| Crystal | Space group | System | measured | Method | Remark | Result |
|---|---|---|---|---|---|---|
| FeErB₄ | #55 | - | - | DFT-r2SCAN | - | formation enthalpy -0.6 eV per atom |
| ZnO | #186 | mobile electrons | - | r2SCAN with spin–orbit coupling | - | Seebeck coefficient α for a doping density of 1e+18/cm³ at 300 K -282 μV K⁻¹; Seebeck coefficient α for a doping density of 1e+19/cm³ at 300 K -114 μV K⁻¹; Seebeck coefficient α for a doping density of 1e+20/cm³ at 300 K -30 μV K⁻¹ |
| vacancy-ordered double perovskite Rb₂TeCl₆ | #225 | - | - | r2SCAN+rVV10 | - | bulk-to-shear modulus ratio 1.88; longitudinal speed of sound 3.07 km s⁻¹; sound velocity v_T (shear mode) 1.71 km s⁻¹; average speed of sound 1.90 km s⁻¹; T_D 184 K; minimum lattice thermal conductivity 0.38 W/(m K) |
| monoclinic HfO₂ | - | Hᵢ-C_O pair | - | DFT-HSE06 | C_O–H_i(+7) may not be converged; shallow levels aren't counted | highest thermodynamically stable charge state 7 e |
| ZnCaGe | #194 | - | - | OFR2 | - | formation enthalpy -0.6 eV per atom |
| BaOsF6 | R-3 | - | - | DFT-HSE06 | - | electronic contribution to the dielectric constant 2.54; refractive index 1.60; birefringence Δn 0.045; normal-incidence reflectivity from ε_∞ 0.053; electronic polarizability α_e 9.31 Å³ per formula unit |
| PbAlTe₃ | #162 | - | - | vdW-DF3-opt2 | without LO-TO splitting | highest-frequency Γ mode without LO–TO splitting 243 1/cm |
| CoMg₂ | #140 | - | - | DFT-r2SCAN | - | 3d-projected electron count per Co site in the occupied bands 8.1; Co 3d-band center vs. E_F (occupied states) -1.78 eV |
| CaYCuTe2S | Cmcm | - | - | DFT-r2SCAN | - | a-axis hole effective mass 0.46 m_0; effective mass of holes in the b direction 0.63 m_0; m*_h,∥c 0.89 m_0 |
| M-TaSmO₄ | - | - | optical gap 3.68 eV (diffuse reflectance) | DFT-HSE06 | 4f levels left out | calculated smallest direct band-gap energy E_g,dir 5.89 eV; calculated E_g^SOC 5.68 eV; calculated smallest direct gap including spin–orbit coupling (SOC) 5.85 eV |
| CoFe₃ | #65 | - | CoFe3 (phase not stated): saturation magnetisation 2.504 T (298 K) | r2SCAN with spin–orbit coupling | - | spin magnetization 2.49 T |
| ZnLiCsS₂ | #119 | - | - | DFT-r2SCAN | - | mean atomic volume 23 Å³/atom |
| MgNa₆S₄ | #186 | N_S defect, growth environment in which the defect forms most readily, lattice site 2b (1/3, 2/3, 0.06) | - | r2SCAN with HSE06 band edges | - | defect formation energy at the valence band maximum (q = +2) 0.73 eV; defect formation energy at the valence band maximum (q = +1) 2.03 eV; defect formation energy at the valence band maximum (q = 0) 3.07 eV; defect formation energy at the valence band maximum (q = -1) 5.36 eV |
| K₂TeCl₄ | #139 | - | - | r2SCAN+rVV10 shifted to the HSE06 gap | - | n(0) 1.88; electronic contribution to the dielectric constant 3.53; refractive index at a wavelength of 589 nm 1.95; optical anisotropy Δn in the long-wavelength limit 0.367; birefringence value (Δn) at λ = 589 nm 0.426; Abbe number V_d 17 |
| zirconium titanium hafnium oxide glass (Zr₀.₆₇Ti₀.₁₇Hf₀.₁₆O₂) | - | - | - | r2SCAN+rVV10 | a learned potential made the glass | mass per unit volume 5.914 g/cc; tensile modulus 141.456 GPa; average cation coordination number 6.420; mean bond distance 2.102 Å; formation energy -3.611 eV per atom |
| AlMn₂CrB₄ | #47 | - | - | DFT-r2SCAN | - | tensile modulus 330 GPa |